First-principles data

We ran r2SCAN meta-GGA on the 237Np Mössbauer effect in Ca₂MgNpO₆ in P2₁/c, #14 and found that its chemical isomer shift of neptunium with respect to NpAl₂ is -64 mm/s.
When Sr₃AsP in P2₁/c, #14 (at 600 kelvin) is calculated with r2SCAN+rVV10, the 100 × F_cubic/F_harmonic at classical thermal displacements is 25, the % of heat-carrying phonon scattering from 4ph processes is 13 and the percentage of κ_lat carried by phonon coherences is 31.
When Cs₃Ag₂AuCl₆ in C2/m, #12 is calculated with r2SCAN meta-GGA, the ε∞ (isotropic average) is 2.123 and the isotropically averaged refractive index n(λ → ∞) is 1.457.
We ran r2SCAN meta-GGA on LaAu8Al2 in P-1 and found that its principal EFG component Vzz at the La site is -2.53 ×10²¹ V/m², its EFG asymmetry parameter η at the La site is 0.85, its magnitude of e²qQ/h at the La site is 12.6 MHz, its maximum lanthanum nuclear quadrupole resonance (NQR) frequency is 2.49 MHz, its principal EFG component Vzz at the Al site is 1.47 ×10²¹ V/m² and its EFG asymmetry parameter η at the Al site is 0.97.